DFT results

r2SCAN+rVV10 predicts that Sr₃La₄Te₈ (strontium lanthanum telluride) [No. 12] has a convex hull distance ΔE_hull of 44 meV atom⁻¹, an E_coh of 4.74 eV/atom, an electronic density of states at the Fermi level N(EF) of 0.34 per eV per atom, an unrenormalized Sommerfeld coefficient γ0 of 12.0 mJ/(mol K²), a crystal density of 5.50 g/cc and a formation energy per atom including spin-orbit coupling of -1.884 eV/atom. r²SCAN gives the Ti-Zn-Ga compound Ti₂ZnGa [No. 225] a convex hull distance ΔE_hull of 90 meV atom⁻¹, an E_coh of 3.76 eV/atom, an electronic density of states at the Fermi level N(EF) of 0.60 per eV per atom, an unrenormalized Sommerfeld coefficient γ0 of 5.64 mJ/(mol K²) and a crystal density of 6.22 g/cc. r²SCAN predicts that the Y-Zr-Ag compound YZrAg₄ [No. 123] has a convex hull distance ΔE_hull of 38 meV atom⁻¹, an E_coh of 3.73 eV/atom, an electronic density of states at the Fermi level N(EF) of 0.30 per eV per atom, an unrenormalized Sommerfeld coefficient γ0 of 4.20 mJ/(mol K²) and a crystal density of 8.47 g/cc. r²SCAN gives La3Mn2Sn7 [Cmmm] a convex hull distance ΔE_hull of 46 meV atom⁻¹, an E_coh of 3.96 eV/atom, an electronic density of states at the Fermi level N(EF) of 0.43 per eV per atom, an unrenormalized Sommerfeld coefficient γ0 of 12.2 mJ/(mol K²), a crystal density of 7.08 g/cc and a formation energy per atom including spin-orbit coupling of -0.539 eV/atom. r²SCAN predicts that Hf₃Ti₃CoAs₂ (hafnium titanium cobalt arsenide) [No. 189] has a convex hull distance ΔE_hull of 13 meV atom⁻¹, an E_coh of 5.60 eV/atom, an electronic density of states at the Fermi level N(EF) of 0.76 per eV per atom, an unrenormalized Sommerfeld coefficient γ0 of 16.11 mJ/(mol K²), a crystal density of 9.66 g/cc and a formation energy per atom including spin-orbit coupling of -0.752 eV/atom. r²SCAN predicts that In₂Ta₃S₆ (indium tantalum sulfide) [No. 155] has a convex hull distance ΔE_hull of 0.0 meV atom⁻¹, an E_coh of 5.29 eV/atom, an electronic density of states at the Fermi level N(EF) of 0.24 per eV per atom, an unrenormalized Sommerfeld coefficient γ0 of 6.3 mJ/(mol K²), a crystal density of 6.49 g/cc and a formation energy per atom including spin-orbit coupling of -1.065 eV/atom. r²SCAN gives the Ba-Au-Zn-In compound Ba₂Au₄ZnIn₃ [No. 115] a convex hull distance ΔE_hull of 32 meV atom⁻¹, an E_coh of 3.25 eV/atom, an electronic density of states at the Fermi level N(EF) of 0.62 per eV per atom, an unrenormalized Sommerfeld coefficient γ0 of 14.6 mJ/(mol K²), a crystal density of 9.54 g/cc and a formation energy per atom including spin-orbit coupling of -0.610 eV/atom. r²SCAN predicts that the Mn-Co-Zn compound MnCoZn₂ [No. 139] has a convex hull distance ΔE_hull of 0.0 meV atom⁻¹, an E_coh of 2.86 eV/atom, an electronic density of states at the Fermi level N(EF) of 0.28 per eV per atom, an unrenormalized Sommerfeld coefficient γ0 of 2.68 mJ/(mol K²) and a crystal density of 7.96 g/cc. r²SCAN predicts that Y3Au2Al7 [R-3m] has a convex hull distance ΔE_hull of 20 meV atom⁻¹, an E_coh of 4.34 eV/atom, an electronic density of states at the Fermi level N(EF) of 0.35 per eV per atom, an unrenormalized Sommerfeld coefficient γ0 of 10.0 mJ/(mol K²), a crystal density of 6.10 g/cc and a formation energy per atom including spin-orbit coupling of -0.656 eV/atom. r2SCAN+rVV10 gives La2IrS [R-3m] a convex hull distance ΔE_hull of 60 meV atom⁻¹, an E_coh of 6.33 eV/atom, an electronic density of states at the Fermi level N(EF) of 0.59 per eV per atom, an unrenormalized Sommerfeld coefficient γ0 of 5.52 mJ/(mol K²), a crystal density of 7.98 g/cc and a formation energy per atom including spin-orbit coupling of -1.517 eV/atom. r²SCAN gives Nb3C2 [P-3m1] a convex hull distance ΔE_hull of 37 meV atom⁻¹, an E_coh of 7.52 eV/atom, an electronic density of states at the Fermi level N(EF) of 0.35 per eV per atom, an unrenormalized Sommerfeld coefficient γ0 of 4.15 mJ/(mol K²) and a crystal density of 7.74 g/cc. r²SCAN predicts that Ni5Pt2Si3 [Cmc21] has a convex hull distance ΔE_hull of 84 meV atom⁻¹, an E_coh of 5.35 eV/atom, an electronic density of states at the Fermi level N(EF) of 0.51 per eV per atom, an unrenormalized Sommerfeld coefficient γ0 of 12.0 mJ/(mol K²), a crystal density of 10.55 g/cc and a formation energy per atom including spin-orbit coupling of -0.474 eV/atom. r²SCAN predicts that the U-Pd-Pt compound UPdPt₆ [No. 123] has a convex hull distance ΔE_hull of 6 meV atom⁻¹, an E_coh of 5.95 eV/atom, an electronic density of states at the Fermi level N(EF) of 0.72 per eV per atom, an unrenormalized Sommerfeld coefficient γ0 of 13.68 mJ/(mol K²), a crystal density of 19.18 g/cc and a formation energy per atom including spin-orbit coupling of -0.499 eV/atom. r2SCAN+rVV10 predicts that 1T-TiSeS has a convex hull distance ΔE_hull of 0.0 meV atom⁻¹, an E_coh of 4.98 eV/atom, an electronic density of states at the Fermi level N(EF) of 0.11 per eV per atom, an unrenormalized Sommerfeld coefficient γ0 of 0.78 mJ/(mol K²) and a crystal density of 4.25 g/cc. r2SCAN+rVV10 predicts that Cs2AgCaBr6 [P4/mmm] has a convex hull distance ΔE_hull of 36 meV atom⁻¹, an E_coh of 3.23 eV/atom, an electronic density of states at the Fermi level N(EF) of 0.34 per eV per atom, an unrenormalized Sommerfeld coefficient γ0 of 8.0 mJ/(mol K²) and a crystal density of 4.40 g/cc. r²SCAN predicts that La3ScAs5 [P63/mcm] has a convex hull distance ΔE_hull of 97 meV atom⁻¹, an E_coh of 4.84 eV/atom, an electronic density of states at the Fermi level N(EF) of 0.26 per eV per atom, an unrenormalized Sommerfeld coefficient γ0 of 5.58 mJ/(mol K²) and a crystal density of 6.41 g/cc.